Calculated properties

Calculations on Zn2BeO3 (Imm2) with Boltzmann equation in r2SCAN+rVV10 yield a share of the lattice thermal conductivity that is tunnelling between modes at 300 K by the Boltzmann equation in r2SCAN of 0.71 %, a ratio of the best direction's lattice thermal conductivity to the worst's at 300 K by the Boltzmann equation in r2SCAN of 1.21, a lattice thermal conductivity in its worst direction at 300 K by the Boltzmann equation in r2SCAN of 22.34 W/(m K), a mean width of the phonons, as a share of their frequency, at 300 K by the Boltzmann equation in r2SCAN of 0.94 % and a mean lattice thermal conductivity at 300 K by the Boltzmann equation in r2SCAN of 24.14 W/(m K). Calculations on ZrSi2O6 (C2/m) with GGA-PBEsol yield a lowest optical phonon at the zone centre (negative if imaginary) of 91.81 cm⁻¹, a mean electronic relative permittivity of 4.101 and a long-wavelength refractive index (mean over directions) of 2.025. Calculations on LaMgNi10 (Pmmm) with r²SCAN yield a net moment of 0.39 μB per atom. Calculations on Cd4GeSiO8 (P2/m) with GGA-PBEsol yield a mean electron mass of 0.17 electron masses. Calculations on the (01-18) surface of Sc4P3Te (R-3m) with r²SCAN yield a surface energy of 0.71 J/m². With r2SCAN+rVV10, we obtain for Zr2NbMo3 (R-3m) a density of states within about 0.2 eV of the Fermi level of 0.627 states/eV per atom. With mTASK, we obtain for KNa3TiS4 (P-43m) a mean electron mass of 3.66 electron masses. Calculations on Li_Al in rhombohedral BiAlO3 (R3c) (1/8 substitution) with HSE yield a calculated widest gap near the Fermi level of 2.613 eV and a calculated gap between filled and empty levels of 1.620 eV. With r²SCAN, we obtain for K2Na2F5 (C2/m) an electron mass (at 8° from [10−1]) of 31 m_e. With r²SCAN, we obtain for La2Ni4AgP3 (P-4m2) a bulk modulus of 136 GPa. With r2SCAN and r2SCAN+rVV10, we obtain for cotunnite-type PbBr2 (Pnma) a static permittivity of 31.7. Experiment gives it a static permittivity of 30 (C23, at 0.5 to 1 MHz). Calculations on neutral V_Ba in BaSr4O5 (C2/m) (Ba-rich growth conditions) with r²SCAN yield a defect formation energy of 7.44 eV. Calculations on Cd vacancy in AgCd2GaS4 (Pmn21) (in the growth that favours it most) with r2SCAN with HSE06 band edges (remark: further charges may be stable) yield a formation energy with Fermi level in mid gap of 1.62 eV. Calculations on orthorhombic LuFeO3 (Pnma) with r2SCAN+U yield an electron mass (along a) of 2.4 m_e, an electron mass (along c) of 5.1 m_e and an electron mass (along b) of 7.3 m_e. Calculations on VPd9Au2 (P4/mmm) with r²SCAN yield an energy of formation of -0.15 eV per atom. Calculations on NiCoSi (P4/nmm) with GGA-PBEsol yield an energy of formation of -0.43 eV per atom.